According to r2SCAN+rVV10, LaMg<sub>3</sub>(111)/BaO<sub>2</sub>H<sub>2</sub>(10-1) (remark: this method failed a lab check: work of separation) has a work of separation of 0.95 J/m².